Calculated properties

formula & space group & system & functional & theoretical band gap [eV] \\
\hline
Sb$_{2}$SrZn(001) & Pnma & t$_{film}$ = 11.0 Å & HSE06 & 0.00 \\
Ba3Ir2O9 & R-3c & - & HSE06 & 2.35 \\